{"formula": "ErS2Tl", "sg": "R-3m, No. 166", "xc": "MACE-MPA-0 (machine-learned potential)", "cell volume (hexagonal axes, Z = 3) [Å³]": 312.5, "volume per atom [Å³]": 26.04}
{"formula": "CaIn2Te4", "sg": "P4/nbm, No. 125", "xc": "r2SCAN", "volume of the unit cell [Å³]": 485.5, "number of atoms in the cell": 14}
{"formula": "příbramite (CuSbSe2)", "sg": "Pnma", "xc": "r2SCAN+rVV10", "conventional cell volume [Å³]": 376.0, "number of atoms in the cell": 16, "volume per atom [Å³]": 23.50}
{"formula": "wurtzite ZnO", "sg": "P63mc", "xc": "r2SCAN", "volume of the unit cell (4 atoms) [Å³]": 47.52}
{"formula": "BaCaNiF7", "sg": "P21/c", "xc": "r2SCAN+U", "unit cell volume (40 atoms) [Å³]": 554.4}
{"formula": "BeLiPdPt", "sg": "F-43m, No. 216", "xc": "PBEsol", "unit-cell volume (Z = 4) [Å³]": 183.4}
{"formula": "AsHg6P", "sg": "P-6m2, No. 187", "xc": "PBE+D3(BJ)", "conventional cell volume [Å³]": 178.4, "number of atoms in the cell": 8}
{"formula": "MgSe2Zn", "sg": "R3m, No. 160", "xc": "MACE-MPA-0 (machine-learned potential)", "cell volume (hexagonal axes) [Å³]": 305.7, "number of formula units Z": 3}
{"formula": "MgPd2Y", "sg": "P4/mmm, No. 123", "xc": "LDA", "cell volume V (4 atoms) [Å³]": 70.85}
{"formula": "Al2CO", "sg": "Pna21, No. 33", "xc": "PBE", "cell volume [Å³]": 182.4, "number of atoms in the cell": 16}
{"formula": "Mg4CuGa5", "sg": "I4", "xc": "r2SCAN", "conventional cell volume (Z = 2) [Å³]": 383.2}
{"formula": "ZnRh2Te4", "sg": "Fd-3m", "xc": "r2SCAN+rVV10", "conventional cell volume (Z = 8) [Å³]": 1392}
{"formula": "Li2MoNa2O4", "sg": "C2/m, No. 12", "xc": "CHGNet 0.3.0 (machine-learned potential)", "unit cell volume [Å³]": 216.3, "number of atoms in the cell": 18}
{"formula": "Al2GeMgO6", "sg": "R3, No. 146", "xc": "SevenNet-l3i5 (machine-learned potential)", "conventional cell volume (hexagonal axes, 30 atoms) [Å³]": 280.1, "volume per atom [Å³]": 9.336}
{"formula": "F6HPd", "sg": "C2/m, No. 12", "xc": "rev-vdW-DF2", "volume of the unit cell [Å³]": 196.7, "number of atoms in the cell": 16, "volume per atom [Å³]": 12.29}
{"formula": "Br8Pu2Tl3", "sg": "C2/m, No. 12", "xc": "r2SCAN+U", "unit cell volume [Å³]": 1027, "number of formula units Z": 2}